| crystal | space group | case | method | remark | result |
|---|---|---|---|---|---|
| SrY2Pt9 | R-3m | - | r2SCAN | - | ΔE_f -0.93 eV atom⁻¹ |
| ZrCoZn | Cmcm | uniaxial strain ε = +1.6% along [001] | OFR2 | - | N(E) within ~0.2 eV of E_F 0.579 states/eV per atom; energy difference ΔE with respect to the unstrained lattice 1.852 meV atom⁻¹; uniaxial normal stress (compression negative) 2.482 GPa |
| Ca2CuO3 | Immm | - | r2SCAN+D3 | in its own antiferromagnetic order | net spin moment 0.00 μB per atom |
| ScPtZn | Cmcm | - | r2SCAN | - | Sc phonon band center 203 cm-1; Pt phonon band center 96 cm-1; Zn phonon band center 149 cm-1 |
| AcAgOSe | P4/nmm | - | HSE06 | - | calculated E_g (direct) 1.95 eV |
| Mg2PdGa8 | P4/mmm | - | r2SCAN | - | ρλ figure of merit along the worst transport axis 11.7 ×10⁻¹⁶ Ω m² |
| Sr2SiTe2Se2 | P2_1/m | - | HSE06 | - | ε_∞ 5.97; refractive index 2.44; double refraction 0.092; reflectance in the transparent region below the gap 0.176; electronic polarizability α_e 31.5 Å³ per formula unit |
| monoclinic Gd3BiO3(20-1)/trigonal ThCu2P2(0001) stack | - | - | r2SCAN+rVV10 | - | ideal work of separation (W_sep) 1.25 J/m²; shortest distance across the interface 2.60 Å; interface dipole (ID) -0.10 eV |